First-principles data

Compound	Symmetry	Case	Method	Result
Sc$_{5}$As$_{4}$Se	#71	-	DFT (r2SCAN)	minimum over directions of the phonon-limited resistivity ρ at 300 K (r2SCAN, with SOC correction if any) 15.69 μΩ·cm
Sc3Ti5N8	R-3m	-	DFT (r2SCAN)	minimum over directions of the phonon-limited resistivity ρ at 300 K (r2SCAN, with SOC correction if any) 24.09 μΩ·cm
Y4N3	R-3m	-	DFT (r2SCAN)	minimum over directions of the phonon-limited resistivity ρ at 300 K (r2SCAN, with SOC correction if any) 21.43 μΩ·cm
CaYSe$_{2}$	#123	-	DFT (r2SCAN)	minimum over directions of the phonon-limited resistivity ρ at 300 K (r2SCAN, with SOC correction if any) 20.45 μΩ·cm
In$_{4}$AsSe	#164	spin-orbit: if heavy	DFT (r2SCAN)	minimum over directions of the phonon-limited resistivity ρ at 300 K (r2SCAN, with SOC correction if any) 23.06 μΩ·cm; resistivity anisotropy ρ$_{max}$/ρ$_{min}$ (r2SCAN, with any spin-orbit correction) 1.68; r2SCAN Ziman electron-phonon resistivity at 77 K, SOC-corrected where applicable 5.48 μΩ·cm; relative increase in electron-phonon resistivity with temperature at 300 K in r²SCAN (spin-orbit correction included, if any) 0.345 % per K; Drude relaxation time at 300 K (r2SCAN, with any spin-orbit correction) 8.8 fs; plasma frequency (r2SCAN, with any SOC correction) 4.58 eV